Simulation summary

* ZnCuSb2 (Amm2): r2SCAN+SOC conventional cell volume (8 atoms) 177.6 Å³, volume per atom 22.20 Å³
* PtSe2 (P21/c): r2SCAN+rVV10 conventional cell volume 134.9 Å³, number of formula units Z 2, volume per atom 22.49 Å³